At the SevenNet-l3i5 (machine-learned potential) level, SnPb2S3 (Immm) shows a conventional cell volume of 316.5 Å³ and a number of formula units Z of 2.